Computed values

Q: What does LAK give for CsHoZnTe3 [Cmcm]?
A: The formation energy is -1.23 eV per atom.

Q: What does r2SCAN meta-GGA give for Ta3TiC2Pb2 [P3m1]?
A: The formation energy is -0.38 eV per atom.

Experimentally, CaCl2 (Pnnm) has a formation enthalpy of -795.8 kJ/mol (hydrophilite, 298.15 K).
Task: estimate the PET-OMat (a learned potential that was trained on PBE), at its own relaxed structure and not DFT's result for orthorhombic CaCl2 [Pnnm].
Answer: formation energy -2.40 eV per atom

Task: estimate the GGA-PBEsol result for TiMoPtCu [Pmmm].
Answer: formation energy -0.32 eV per atom

Q: What does r2SCAN meta-GGA give for CsK2CuO2 [Pnnm]?
A: The formation energy is -1.17 eV per atom.

Task: estimate the SCAN+rVV10 result for half-Heusler TiIrAs [F-43m].
Answer: formation energy -1.05 eV per atom

Q: What does rSCAN give for Cs2TlScCl6 [P4/mmm] (remark: doubtful: it includes the strain energy of another functional's geometry)?
A: The formation energy is -1.98 eV per atom.

Q: What does r²SCAN+rVV10 give for RbNpH2Br8 [P-1]?
A: The formation energy is -1.08 eV per atom.